DFT results

1. La$_{4}$N$_{3}$F in Cmmm, #65: hybrid DFT (HSE06) calculated band gap 0.00 eV
2. Ge$_{9}$C in R3m, #160, uniaxial strain ε = -0.8% along [0001]: r2SCAN+rVV10 volume 20.4 Å³ per atom
3. amorphous In$_{40}$O$_{60}$, In-site Mg, site-to-site average: hybrid DFT (HSE06) (remark: this method missed its lab check; a learned potential made the glass; often inside a band) vertical level above valence band (charge 0 to -1) 2.55 eV, vertical level below conduction band (charge 0 to -1) -0.44 eV
4. RhBa$_{4}$Se in C2/m, #12: r2SCAN+rVV10 magnetisation 0.038 T, spin polarisation at Fermi level 0.0 %